DFT results

With r²SCAN, we obtain for CuSb [No. 194] a total magnetic moment of 0.00 μB per formula unit. With PBEsol, we obtain for GaPt3Fe [No. 15] a total magnetic moment of 3.54 μB per formula unit. Calculations on Nd5Ir2O12 [C2/m] with r²SCAN (remark: 4f moments left out) yield a total magnetic moment of 0.00 μB per formula unit. With r²SCAN, we obtain for RuAu4 [R-3m] (remark: another spin order may be lower) a total magnetic moment of 1.53 μB per formula unit. Calculations on Ba2LuNbO6 [Fm-3m] with LDA yield a total magnetic moment of 0.00 μB per formula unit. Calculations on PaAcCs2S4 [No. 10] with r2SCAN+rVV10 yield a total magnetic moment of 0.00 μB per formula unit. Calculations on Al4RhNi15 [No. 123] with r²SCAN yield a total magnetic moment of 7.01 μB per formula unit. With PBE, we obtain for FeCr3Zr2 [No. 38] a total magnetic moment of 0.79 μB per formula unit.